tetragonal Cd4BeS5 (#82), Cl replacing S, Wyck. 2c, x/a = 0, y/b = 0.5, z/c = 0.25 by HSE → transition level above valence band (+1/0) 2.56 eV, transition level below conduction band (+1/0) 0.03 eV
hexagonal Y3InN (#194) by r²SCAN → electrons outside the atoms per formula unit 0.05
hexagonal LaNiSb (#194), (0001)-oriented surface, terminated by half a layer of La over NiSb by r²SCAN → outer atoms move out from slab middle (La) -0.43 Å
hexagonal Cs6AgAuSe2 (#187) by SCAN → volume 56.1 Å³ per atom